Computed values

Co2FeAl (P4/mmm) by r2SCAN -> bare plasma frequency ω_pl 4.58 eV, RMS Fermi velocity 6.74 ×10⁵ m/s, product of resistivity and mean free path 16.6 ×10⁻¹⁶ Ω m², smallest intraband plasma frequency 4.54 eV, ħω_p (max) 4.66 eV, product of bulk resistivity and mean free path (ρ_0λ) along the optimal axis 16.5 ×10⁻¹⁶ Ω m²
Co₂PtSc₄ (R3̄m) by r2SCAN -> electronic DOS at the Fermi energy 0.57 per eV per atom
TiSe (Pnma), (100) surface, ending in Se over 2 Ti by r2SCAN -> E_surf 1.2 J/m2
LaS₆Tm₃ (P2₁/m) by HSE06 (remark: 4f levels left out) -> calculated E_g^dir 1.80 eV